crystal; space group; functional; result
Cu3Pb; P-6m2; GGA-PBEsol; "unit-cell volume 68.35 Å³; number of atoms in the cell 4"
zinc-blende GaP; F-43m; r2SCAN+D3(BJ)-ATM; cell volume V (Z = 4) 160.3 Å³
S2Sn5Te3; Cm; DFT-LDA; "volume of the conventional unit cell 550.2 Å³; number of formula units Z 2"
F5H2In; P1; r2SCAN+D3(BJ); "cell volume 94.18 Å³; number of formula units Z 1"
MgO3Zn2; P3m1; GGA-PBE; "unit cell volume 73.65 Å³; number of formula units Z 1"
La5Cd2Sn; I4/mcm; HSE; "cell volume V 1051 Å³; number of atoms in the cell 32"
GaInN3Sc; P3m1; GGA-PBE; volume of the unit cell (Z = 1) 68.72 Å³
CoCuO6Sr2; P4/mmm; PET-OMat-S (machine-learned potential); cell volume (Z = 1) 116.4 Å³